Q: What does r²SCAN give for BaHfO₅Si (space group C2/c, monoclinic)?
A: The cell volume V (32 atoms) is 455.0 Å³.

Q: What does GGA-PBEsol give for Na2Ti6O13 (space group C2/m)?
A: The cell volume V is 508.2 Å³ and the number of atoms in the cell is 42.

Q: What does GGA-PBEsol give for ZnSiAsSb (space group Cc)?
A: The cell volume V (16 atoms) is 384.3 Å³.

Task: estimate the rVV10 result for BrReSb (space group P6̄m2, hexagonal).
Answer: cell volume V 139.6 Å³ and number of formula units Z 2

Q: What does GGA-PBEsol give for Ta2NiSi2 (space group Immm)?
A: The cell volume V (10 atoms) is 138.3 Å³ and the volume per atom is 13.83 Å³.

Task: estimate the GGA-PBE result for hafnium mononitride (space group P6₃/mmc, hexagonal).
Answer: cell volume V 47.13 Å³ and number of formula units Z 2

Task: estimate the r2SCAN+rVV10 result for diindium triselenide (space group P3̄m1, trigonal).
Answer: cell volume V (5 atoms) 129.3 Å³

Task: estimate the SevenNet-l3i5 (machine-learned potential) result for 2H-copper scandium oxide.
Answer: cell volume V (Z = 2) 104.3 Å³

Task: estimate the GGA-PBEsol result for ZnAgCu (space group P3m1).
Answer: cell volume V (3 atoms) 42.13 Å³

Q: What does GGA-PBEsol give for AsBa₄Cl₅ (space group Immm, orthorhombic)?
A: The cell volume V (20 atoms) is 700.7 Å³ and the volume per atom is 35.04 Å³.

Task: estimate the r²SCAN result for Be₂PRbS (space group Amm2, orthorhombic).
Answer: cell volume V (10 atoms) 198.8 Å³

Task: estimate the SCAN result for Mg₃S₄Sr (space group P4/mmm, tetragonal).
Answer: cell volume V 163.4 Å³ and number of atoms in the cell 8

Task: estimate the r²SCAN result for NbPdTi₂ (space group Fm3̄m, cubic).
Answer: cell volume V (16 atoms) 255.8 Å³

Task: estimate the PET-MAD-S 1.6+D3(BJ) (machine-learned potential) result for Be₃HgS₃Se (space group R3m, rhombohedral).
Answer: cell volume V (hexagonal axes) 410.8 Å³ and number of formula units Z 3

Task: estimate the r2SCAN+D3(BJ) result for BiFS₃Se₂ (space group P1, triclinic).
Answer: cell volume V (Z = 1) 170.7 Å³ and volume per atom 24.38 Å³

Q: What does r²SCAN give for Co₈VY₃ (space group R3m, rhombohedral)?
A: The cell volume V (hexagonal axes) is 538.6 Å³, the number of formula units Z is 3 and the volume per atom is 14.96 Å³.

Task: estimate the r²SCAN result for Ir₄OsPtSb₆Ta₃Y₃ (space group Pmm2, orthorhombic).
Answer: cell volume V (Z = 1) 387.9 Å³ and volume per atom 21.55 Å³

Q: What does MACE-MPA-0 (machine-learned potential) give for Cu₂EuGa₂ (space group P4/nmm, tetragonal)?
A: The cell volume V (Z = 2) is 184.0 Å³ and the volume per atom is 18.40 Å³.

Q: What does r2SCAN+rVV10 give for BiInTe (space group P-3m1)?
A: The cell volume V (Z = 2) is 218.7 Å³ and the volume per atom is 36.45 Å³.

Task: estimate the GGA-PBE result for In2Al3Sb5 (space group R3m).
Answer: cell volume V (hexagonal axes) 969.8 Å³, number of formula units Z 3 and volume per atom 32.33 Å³

Q: What does GGA-PBEsol give for GeO₈SiSn₂ (space group I4̄m2, tetragonal)?
A: The cell volume V is 266.7 Å³ and the number of formula units Z is 2.

Q: What does GGA-PBEsol give for GaN₄Sc₂Y (space group Pmmm, orthorhombic)?
A: The cell volume V (8 atoms) is 92.80 Å³ and the volume per atom is 11.60 Å³.

Q: What does GGA-PBEsol give for AgFe₂S₃ (space group P2₁/c, monoclinic) (remark: doubtful)?
A: The cell volume V is 406.6 Å³, the number of formula units Z is 4 and the volume per atom is 16.94 Å³.

Q: What does r²SCAN give for Be₆Co (space group R3̄, rhombohedral)?
A: The cell volume V (hexagonal axes) is 173.2 Å³ and the number of atoms in the cell is 21.

Q: What does r2SCAN+U give for AlFeIn₂O₆ (space group R3, rhombohedral)?
A: The cell volume V (hexagonal axes, 30 atoms) is 324.3 Å³.

Q: What does r²SCAN give for CsNb₃S₆ (space group P1, triclinic)?
A: The cell volume V (Z = 4) is 1063 Å³.

Task: estimate the r²SCAN result for IrPd₅Ti₆ (space group Immm, orthorhombic).
Answer: cell volume V 368.2 Å³, number of formula units Z 2 and volume per atom 15.34 Å³

Task: estimate the GGA-PBEsol result for BaO₆SrZn₄ (space group C2/m, monoclinic).
Answer: cell volume V 336.1 Å³ and number of formula units Z 2

Task: estimate the r2SCAN+rVV10 result for CdP₃YZn₂ (space group Cmc2₁, orthorhombic).
Answer: cell volume V (28 atoms) 568.7 Å³

Q: What does r2SCAN+rVV10 give for Bi₂Pb₂Se₅ (space group Pnma, orthorhombic)?
A: The cell volume V is 1062 Å³ and the number of atoms in the cell is 36.

Task: estimate the GGA-PBEsol result for BiNbO₆Pb₂ (space group P4/mmm, tetragonal).
Answer: cell volume V 149.8 Å³, number of formula units Z 1 and volume per atom 14.98 Å³

Q: What does r2SCAN+rVV10 give for AgCuGeTe₄Zn (space group I4̄, tetragonal)?
A: The cell volume V is 452.6 Å³ and the number of atoms in the cell is 16.